DFT results

Ca₃Zn₂Al₉ [Immm] was studied in r2SCAN, where its R(450 nm) equals 67 %, its R(550 nm) equals 64 %, its R(633 nm) equals 62 % and its R(650 nm) equals 62 %.

Positive charge carriers (holes) in Sr₃In₄Pb [Cmcm] was studied in HSE06 + spin-orbit coupling, where its Seebeck coefficient S at T = 600 K and doping concentration 1e+18 cm⁻³ equals 3 uV/K, its Seebeck coefficient S at T = 600 K and doping concentration 1e+19 cm⁻³ equals 4 uV/K, its Seebeck coefficient S at T = 600 K and doping concentration 1e+20 cm⁻³ equals 5 uV/K and its Seebeck coefficient S at T = 600 K and doping concentration 1e+21 cm⁻³ equals 18 uV/K.